Computed values

Q: What does PET-OMat-S (machine-learned potential) give for ScInYGaN$_4$ [P2/m]?
A: The volume of the unit cell (8 atoms) is 99.85 Å³ and the volume per atom is 12.48 Å³.

Q: What does r2SCAN meta-GGA give for Cd4S3Te [Cm]?
A: The volume of the unit cell is 442.2 Å³ and the number of formula units Z is 2.